DFT results

Ta2Ni on GaN(0001) was studied in r2SCAN with HSE06 band edges (remark: this method failed its lab check), where its electron barrier equals 0.92 eV and its hole barrier equals 2.23 eV.

CeCmZr2O7 [#74] was studied in r2SCAN+U, where its electrons per atom (filled shells, Cm 5f) equals 7.1, its band centre from the valence band top (filled shells, Cm 5f) equals -2.93 eV, its electrons per atom (filled shells, Zr 4d) equals 1.7, its band centre from the valence band top (filled shells, Zr 4d) equals -5.41 eV, its electrons per atom (filled shells, O 2p) equals 4.9 and its band centre from the valence band top (filled shells, O 2p) equals -4.40 eV.

Within r2SCAN+rVV10, SrSn4Se6 [#1] is found to have a volume of 30 Å³/atom.

KSrTa2O6 [#123] was studied in GGA-PBEsol, where its magnetic moment equals 0.0 μB/atom.

Within HSE, SrRhAs (11-20) [#194] (6.2 Å film) is found to have a density of states within about 0.2 eV of the Fermi level of 0.454 states/eV per atom.

Within r²SCAN, Ca2PtCuN [#123] is found to have a quadrupole coupling size (Cu) of 52.2 MHz, a highest NQR line (Cu) of 26.1 MHz, a field gradient Vzz (N) of 3.63 ×10²¹ V/m², a field gradient's asymmetry (N) of 0.00, a quadrupole coupling size (N) of 1.80 MHz and a highest NQR line (N) of 1.35 MHz.

HgIn2Te4 [#112] (temperature: 600, bands: hse06, carriers: holes, doping: 19) was studied in phonons at Γ and the response to a field (r2SCAN+rVV10), where its static permittivity, as AMSET was given it equals 14.4 and its polar phonon's effective energy equals 13 meV.

Within r²SCAN, BaRhAg2In4 [#166] is found to have a width of hyperbolic range of 0.38 eV and a mean interband ε2 from 800 to 2500 nm of 28.

Within r²SCAN, BaAl(BO3)F2 [#190] is found to have an energy above hull of 0.0 meV/atom, a cohesive energy of 6.21 eV/atom and a density of 4.47 g/cm³.

Ti4O5 [#87] (+1% uniaxial strain along [001]) was studied in HSE, where its density of states within about 0.2 eV of the Fermi level equals 0.265 states/eV per atom, its energy relative to the unstrained cell equals 1.383 meV/atom and its uniaxial stress, positive in tension equals 4.429 GPa.

Within r²SCAN, Zr6PdSb2 [#189] is found to have a mean Bader basin volume (Zr) of 18.3 Å³, a mean Bader basin volume (Pd) of 26.3 Å³ and a mean Bader basin volume (Sb) of 31.0 Å³.

Ga4Bi3As [#215] was studied in r2SCAN+rVV10 (remark: with spin-orbit coupling), where its energy above competing phases equals 67 meV/atom.